DFT results

Within r²SCAN + spin-orbit coupling, 2H-LiNbS2 [P63/mmc] (remark: The undoped crystal's own electrons and holes change the coefficient by 10 μV/K or more up to 10¹⁸ per cm³ at 900 K, and the second set's often at heavier doping and lower temperature too. Those values hang on the gap, and on giving electrons and holes the same relaxation time. r2SCAN usually makes a gap too narrow. HSE06 gives these bands a gap of 1.14 eV) is found to have an intrinsic conductivity per unit relaxation time (σ/τ) at T = 600 K of 0.0027 ×10¹⁸ per Ω m s and an intrinsic conductivity per unit relaxation time (σ/τ) at T = 900 K of 0.069 ×10¹⁸ per Ω m s.
Within r²SCAN + spin-orbit coupling, NbO2 [P2/c] (remark: The undoped crystal's own electrons and holes change the coefficient by 10 μV/K or more up to 10²¹ per cm³ at 300 K, up to 10²¹ at 600 K and up to 10²¹ at 900 K, and the second set's often at heavier doping and lower temperature too. Those values, of which some even have their sign reversed, hang on the overlap, and on giving electrons and holes the same relaxation time. r2SCAN can close a real gap) is found to have an undoped σ/τ along the least conducting axis at 300 K of 33 ×10¹⁸ per Ω m s, an undoped σ/τ along the least conducting axis at 600 K of 36 ×10¹⁸ per Ω m s and an undoped σ/τ along the least conducting axis at 900 K of 39 ×10¹⁸ per Ω m s.
Within r²SCAN + spin-orbit coupling, osmium disilicide [C2/m, #12] (remark: The undoped crystal's own electrons and holes change the coefficient by 10 μV/K or more up to 10²⁰ per cm³ at 300 K, up to 10²⁰ at 600 K and up to 10²¹ at 900 K, and the second set's often at heavier doping and lower temperature too. Those values hang on the overlap, and on giving electrons and holes the same relaxation time. HSE06 gives these bands a gap of 0.24 eV) is found to have an intrinsic conductivity normalised by the scattering time τ along the axis of highest σ at 300 K of 31 ×10¹⁸ per Ω m s, an intrinsic conductivity normalised by the scattering time τ along the axis of highest σ at 600 K of 42 ×10¹⁸ per Ω m s, an intrinsic conductivity normalised by the scattering time τ along the axis of highest σ at 900 K of 55 ×10¹⁸ per Ω m s, an undoped electrical conductivity over relaxation time along the second principal axis at 300 K of 12 ×10¹⁸ per Ω m s, an undoped electrical conductivity over relaxation time along the second principal axis at 600 K of 17 ×10¹⁸ per Ω m s and an undoped electrical conductivity over relaxation time along the second principal axis at 900 K of 23 ×10¹⁸ per Ω m s.
Within r²SCAN + spin-orbit coupling, La2AuP2O [C2/m, #12] (remark: The undoped crystal's own electrons and holes change the coefficient by 10 μV/K or more up to 10¹⁹ per cm³ at 300 K, up to 10²⁰ at 600 K and up to 10²⁰ at 900 K, and the second set's often at heavier doping and lower temperature too. Those values, of which some even have their sign reversed, hang on the gap, and on giving electrons and holes the same relaxation time. r2SCAN usually makes a gap too narrow. HSE06 gives these bands a gap of 0.18 eV) is found to have an undoped σ/τ along the least conducting axis at 300 K of 0.61 ×10¹⁸ per Ω m s, an undoped σ/τ along the least conducting axis at 600 K of 1.9 ×10¹⁸ per Ω m s and an undoped σ/τ along the least conducting axis at 900 K of 3.2 ×10¹⁸ per Ω m s.
Within r²SCAN + spin-orbit coupling, Y3Ag3TiS8 [R-3m, #166] (remark: The undoped crystal's own electrons and holes change the coefficient by 10 μV/K or more up to 10¹⁹ per cm³ at 900 K, and the second set's often at heavier doping and lower temperature too. Those values hang on the gap, and on giving electrons and holes the same relaxation time. r2SCAN usually makes a gap too narrow. HSE06 gives these bands a gap of 1.70 eV) is found to have an intrinsic σ/τ along the a axis at 600 K of 0.0044 ×10¹⁸ per Ω m s, an intrinsic σ/τ along the a axis at 900 K of 0.13 ×10¹⁸ per Ω m s, a conductivity-to-relaxation-time ratio (undoped, c direction, 600 K) of 0.0047 ×10¹⁸ per Ω m s and a conductivity-to-relaxation-time ratio (undoped, c direction, 900 K) of 0.14 ×10¹⁸ per Ω m s.
Within r²SCAN + spin-orbit coupling, CaRu2As2 [I4/mmm] (remark: The undoped crystal's own electrons and holes change the coefficient by 10 μV/K or more up to 10²¹ per cm³ at 300 K, up to 10²¹ at 600 K and up to 10²¹ at 900 K, and the second set's often at heavier doping and lower temperature too. Those values, of which some even have their sign reversed, hang on the overlap, and on giving electrons and holes the same relaxation time. r2SCAN can close a real gap. HSE06 gives these bands no gap) is found to have an intrinsic σ/τ along the a axis at 300 K of 240 ×10¹⁸ per Ω m s, an intrinsic σ/τ along the a axis at 600 K of 240 ×10¹⁸ per Ω m s, an intrinsic σ/τ along the a axis at 900 K of 240 ×10¹⁸ per Ω m s, a conductivity-to-relaxation-time ratio (undoped, c direction, 300 K) of 420 ×10¹⁸ per Ω m s, a conductivity-to-relaxation-time ratio (undoped, c direction, 600 K) of 420 ×10¹⁸ per Ω m s and a conductivity-to-relaxation-time ratio (undoped, c direction, 900 K) of 420 ×10¹⁸ per Ω m s.
Cu2MgSiTe3S [Cm, #8] was studied in HSE06 + spin-orbit coupling, where its intrinsic conductivity normalised by the scattering time τ along the axis of highest σ at 900 K equals 0.00034 ×10¹⁸ per Ω m s, its undoped electrical conductivity over relaxation time along the second principal axis at 900 K equals 0.00019 ×10¹⁸ per Ω m s and its undoped σ/τ along the least conducting axis at 900 K equals 0.00017 ×10¹⁸ per Ω m s.
Within HSE06 + spin-orbit coupling, Ag2MgSnS4 [P-42m, #111] is found to have an intrinsic conductivity per unit relaxation time (σ/τ) at T = 900 K of 0.00042 ×10¹⁸ per Ω m s.
LaRhC2 [P4_1, #76] was studied in HSE06 + spin-orbit coupling, where its intrinsic conductivity per unit relaxation time (σ/τ) at T = 300 K equals 0.11 ×10¹⁸ per Ω m s, its intrinsic conductivity per unit relaxation time (σ/τ) at T = 600 K equals 1.7 ×10¹⁸ per Ω m s and its intrinsic conductivity per unit relaxation time (σ/τ) at T = 900 K equals 5.1 ×10¹⁸ per Ω m s.
SnTe2S6 [C2/m] was studied in HSE06 + spin-orbit coupling, where its intrinsic conductivity normalised by the scattering time τ along the axis of highest σ at 600 K equals 0.00034 ×10¹⁸ per Ω m s, its intrinsic conductivity normalised by the scattering time τ along the axis of highest σ at 900 K equals 0.023 ×10¹⁸ per Ω m s, its undoped electrical conductivity over relaxation time along the second principal axis at 600 K equals 0.00028 ×10¹⁸ per Ω m s, its undoped electrical conductivity over relaxation time along the second principal axis at 900 K equals 0.016 ×10¹⁸ per Ω m s, its undoped σ/τ along the least conducting axis at 600 K equals 4.4e-05 ×10¹⁸ per Ω m s and its undoped σ/τ along the least conducting axis at 900 K equals 0.0029 ×10¹⁸ per Ω m s.
Ca3SnF2 [Cmcm, #63] was studied in HSE06 + spin-orbit coupling, where its intrinsic conductivity per unit relaxation time (σ/τ) at T = 900 K equals 0.0026 ×10¹⁸ per Ω m s.
Within HSE06 + spin-orbit coupling, Ba2GaGeN [P2_1/m, #11] is found to have an undoped σ/τ along the least conducting axis at 300 K of 0.00067 ×10¹⁸ per Ω m s, an undoped σ/τ along the least conducting axis at 600 K of 0.065 ×10¹⁸ per Ω m s and an undoped σ/τ along the least conducting axis at 900 K of 0.36 ×10¹⁸ per Ω m s.
Within HSE06 + spin-orbit coupling, CaLa2Te4 [I-42d, #122] is found to have an intrinsic σ/τ along the a axis at 900 K of 0.00043 ×10¹⁸ per Ω m s and a conductivity-to-relaxation-time ratio (undoped, c direction, 900 K) of 0.00039 ×10¹⁸ per Ω m s.
SrAg2SnSe4 [I222, #23] was studied in HSE06 + spin-orbit coupling, where its intrinsic σ/τ along the a axis at 300 K equals 6.7e-06 ×10¹⁸ per Ω m s, its intrinsic σ/τ along the a axis at 600 K equals 0.0080 ×10¹⁸ per Ω m s, its intrinsic σ/τ along the a axis at 900 K equals 0.11 ×10¹⁸ per Ω m s, its intrinsic σ/τ along b at 300 K equals 5.3e-06 ×10¹⁸ per Ω m s, its intrinsic σ/τ along b at 600 K equals 0.0062 ×10¹⁸ per Ω m s and its intrinsic σ/τ along b at 900 K equals 0.083 ×10¹⁸ per Ω m s.
Within HSE06 hybrid DFT, LiPrGe [P-62m] is found to have an intrinsic σ/τ along the a axis at 600 K of 3.4 ×10¹⁸ per Ω m s, an intrinsic σ/τ along the a axis at 900 K of 5.3 ×10¹⁸ per Ω m s, a conductivity-to-relaxation-time ratio (undoped, c direction, 600 K) of 21 ×10¹⁸ per Ω m s and a conductivity-to-relaxation-time ratio (undoped, c direction, 900 K) of 33 ×10¹⁸ per Ω m s.
Within r²SCAN + spin-orbit coupling, YSbSe3 [P2_1/m, #11] (remark: The undoped crystal's own electrons and holes change the coefficient by 10 μV/K or more up to 10¹⁸ per cm³ at 900 K, and the second set's often at heavier doping and lower temperature too. Those values hang on the gap, and on giving electrons and holes the same relaxation time. r2SCAN usually makes a gap too narrow. HSE06 gives these bands a gap of 1.27 eV) is found to have an intrinsic conductivity per unit relaxation time (σ/τ) at T = 600 K of 0.00031 ×10¹⁸ per Ω m s and an intrinsic conductivity per unit relaxation time (σ/τ) at T = 900 K of 0.014 ×10¹⁸ per Ω m s.
Within r²SCAN + spin-orbit coupling, Hg2Ge2As3P [C2, #5] (remark: The undoped crystal's own electrons and holes change the coefficient by 10 μV/K or more up to 10¹⁹ per cm³ at 300 K, up to 10¹⁹ at 600 K and up to 10²⁰ at 900 K, and the second set's often at heavier doping and lower temperature too. Those values, of which some even have their sign reversed, hang on the gap, and on giving electrons and holes the same relaxation time. r2SCAN usually makes a gap too narrow. HSE06 gives these bands a gap of 0.04 eV) is found to have an undoped σ/τ along the least conducting axis at 300 K of 0.36 ×10¹⁸ per Ω m s, an undoped σ/τ along the least conducting axis at 600 K of 1.3 ×10¹⁸ per Ω m s and an undoped σ/τ along the least conducting axis at 900 K of 2.7 ×10¹⁸ per Ω m s.
CuGaTeSe [Cc] was studied in HSE06 + spin-orbit coupling, where its intrinsic conductivity normalised by the scattering time τ along the axis of highest σ at 900 K equals 0.0017 ×10¹⁸ per Ω m s, its undoped electrical conductivity over relaxation time along the second principal axis at 900 K equals 0.0015 ×10¹⁸ per Ω m s and its undoped σ/τ along the least conducting axis at 900 K equals 0.0014 ×10¹⁸ per Ω m s.
Within r²SCAN + spin-orbit coupling, CaBi2O5 [Cmcm, #63] (remark: The undoped crystal's own electrons and holes change the coefficient by 10 μV/K or more up to 10²¹ per cm³ at 300 K, up to 10²¹ at 600 K and up to 10²¹ at 900 K, and the second set's often at heavier doping and lower temperature too. Those values, of which some even have their sign reversed, hang on the overlap, and on giving electrons and holes the same relaxation time. r2SCAN can close a real gap. HSE06 gives these bands no gap) is found to have an intrinsic conductivity per unit relaxation time (σ/τ) at T = 300 K of 180 ×10¹⁸ per Ω m s, an intrinsic conductivity per unit relaxation time (σ/τ) at T = 600 K of 170 ×10¹⁸ per Ω m s and an intrinsic conductivity per unit relaxation time (σ/τ) at T = 900 K of 170 ×10¹⁸ per Ω m s.
Y2MgGe2 [P4/mbm, #127] was studied in r²SCAN + spin-orbit coupling (remark: The undoped crystal's own electrons and holes change the coefficient by 10 μV/K or more up to 10²¹ per cm³ at 300 K, up to 10²¹ at 600 K and up to 10²¹ at 900 K, and the second set's often at heavier doping and lower temperature too. Those values hang on the overlap, and on giving electrons and holes the same relaxation time. r2SCAN can close a real gap. HSE06 gives these bands no gap), where its intrinsic conductivity per unit relaxation time (σ/τ) at T = 300 K equals 140 ×10¹⁸ per Ω m s, its intrinsic conductivity per unit relaxation time (σ/τ) at T = 600 K equals 140 ×10¹⁸ per Ω m s and its intrinsic conductivity per unit relaxation time (σ/τ) at T = 900 K equals 140 ×10¹⁸ per Ω m s.
Within HSE06 + spin-orbit coupling, Ca3In2P4 [Pnnm] is found to have an intrinsic conductivity per unit relaxation time (σ/τ) at T = 900 K of 0.00058 ×10¹⁸ per Ω m s.
Within r²SCAN + spin-orbit coupling, B2 lead sulfide (remark: The undoped crystal's own electrons and holes change the coefficient by 10 μV/K or more up to 10²¹ per cm³ at 300 K, up to 10²¹ at 600 K and up to 10²¹ at 900 K, and the second set's often at heavier doping and lower temperature too. Those values hang on the overlap, and on giving electrons and holes the same relaxation time. r2SCAN can close a real gap. HSE06 gives these bands no gap) is found to have an intrinsic conductivity per unit relaxation time (σ/τ) at T = 300 K of 130 ×10¹⁸ per Ω m s, an intrinsic conductivity per unit relaxation time (σ/τ) at T = 600 K of 140 ×10¹⁸ per Ω m s and an intrinsic conductivity per unit relaxation time (σ/τ) at T = 900 K of 140 ×10¹⁸ per Ω m s.
MgZn4Te5 [P3m1, #156] was studied in r²SCAN + spin-orbit coupling, where its intrinsic conductivity per unit relaxation time (σ/τ) at T = 900 K equals 0.00015 ×10¹⁸ per Ω m s.
molybdenum sulfide selenide [P-3m1, #164] was studied in HSE06 + spin-orbit coupling, where its intrinsic conductivity per unit relaxation time (σ/τ) at T = 600 K equals 4.6e-05 ×10¹⁸ per Ω m s and its intrinsic conductivity per unit relaxation time (σ/τ) at T = 900 K equals 0.0048 ×10¹⁸ per Ω m s.
SiAsTe3 [R-3, #148] was studied in HSE06 + spin-orbit coupling, where its intrinsic σ/τ along the a axis at 600 K equals 0.0016 ×10¹⁸ per Ω m s, its intrinsic σ/τ along the a axis at 900 K equals 0.051 ×10¹⁸ per Ω m s, its conductivity-to-relaxation-time ratio (undoped, c direction, 600 K) equals 0.00073 ×10¹⁸ per Ω m s and its conductivity-to-relaxation-time ratio (undoped, c direction, 900 K) equals 0.028 ×10¹⁸ per Ω m s.
Within r²SCAN + spin-orbit coupling, layered LiRhO2 [R-3m, #166] is found to have an intrinsic σ/τ along the a axis at 900 K of 0.00045 ×10¹⁸ per Ω m s and a conductivity-to-relaxation-time ratio (undoped, c direction, 900 K) of 0.00031 ×10¹⁸ per Ω m s.
Within r²SCAN + spin-orbit coupling, CuGeSiP3 [Cm, #8] (remark: The undoped crystal's own electrons and holes change the coefficient by 10 μV/K or more up to 10²⁰ per cm³ at 300 K, up to 10²⁰ at 600 K and up to 10²⁰ at 900 K, and the second set's often at heavier doping and lower temperature too. Those values, of which some even have their sign reversed, hang on the overlap, and on giving electrons and holes the same relaxation time. r2SCAN can close a real gap. HSE06 gives these bands a gap of 0.37 eV) is found to have an intrinsic conductivity normalised by the scattering time τ along the axis of highest σ at 300 K of 13 ×10¹⁸ per Ω m s, an intrinsic conductivity normalised by the scattering time τ along the axis of highest σ at 600 K of 26 ×10¹⁸ per Ω m s, an intrinsic conductivity normalised by the scattering time τ along the axis of highest σ at 900 K of 40 ×10¹⁸ per Ω m s, an undoped electrical conductivity over relaxation time along the second principal axis at 300 K of 3.2 ×10¹⁸ per Ω m s, an undoped electrical conductivity over relaxation time along the second principal axis at 600 K of 5.7 ×10¹⁸ per Ω m s and an undoped electrical conductivity over relaxation time along the second principal axis at 900 K of 9.2 ×10¹⁸ per Ω m s.
Within HSE06 + spin-orbit coupling, In2GeTe4 [I-42m, #121] is found to have an intrinsic conductivity per unit relaxation time (σ/τ) at T = 300 K of 0.0098 ×10¹⁸ per Ω m s, an intrinsic conductivity per unit relaxation time (σ/τ) at T = 600 K of 0.49 ×10¹⁸ per Ω m s and an intrinsic conductivity per unit relaxation time (σ/τ) at T = 900 K of 2.3 ×10¹⁸ per Ω m s.
MgZn2N2 [P-3m1, #164] was studied in HSE06 + spin-orbit coupling, where its intrinsic conductivity per unit relaxation time (σ/τ) at T = 900 K equals 0.00089 ×10¹⁸ per Ω m s.
enargite Cu3AsS4 was studied in r²SCAN + spin-orbit coupling (remark: The undoped crystal's own electrons and holes change the coefficient by 10 μV/K or more up to 10¹⁸ per cm³ at 300 K, up to 10²⁰ at 600 K and up to 10²⁰ at 900 K, and the second set's often at heavier doping and lower temperature too. Those values, of which some even have their sign reversed, hang on the gap, and on giving electrons and holes the same relaxation time. r2SCAN usually makes a gap too narrow. HSE06 gives these bands a gap of 0.94 eV), where its intrinsic conductivity per unit relaxation time (σ/τ) at T = 300 K equals 0.052 ×10¹⁸ per Ω m s, its intrinsic conductivity per unit relaxation time (σ/τ) at T = 600 K equals 0.69 ×10¹⁸ per Ω m s and its intrinsic conductivity per unit relaxation time (σ/τ) at T = 900 K equals 2.5 ×10¹⁸ per Ω m s.
AgHg2InS4 [I-42m, #121] was studied in HSE06 + spin-orbit coupling, where its intrinsic σ/τ along the a axis at 600 K equals 0.00067 ×10¹⁸ per Ω m s, its intrinsic σ/τ along the a axis at 900 K equals 0.024 ×10¹⁸ per Ω m s, its conductivity-to-relaxation-time ratio (undoped, c direction, 600 K) equals 0.00069 ×10¹⁸ per Ω m s and its conductivity-to-relaxation-time ratio (undoped, c direction, 900 K) equals 0.025 ×10¹⁸ per Ω m s.
Ba2BiO4 [P1, #1] was studied in HSE06 + spin-orbit coupling, where its intrinsic conductivity per unit relaxation time (σ/τ) at T = 300 K equals 4.8e-05 ×10¹⁸ per Ω m s, its intrinsic conductivity per unit relaxation time (σ/τ) at T = 600 K equals 0.037 ×10¹⁸ per Ω m s and its intrinsic conductivity per unit relaxation time (σ/τ) at T = 900 K equals 0.41 ×10¹⁸ per Ω m s.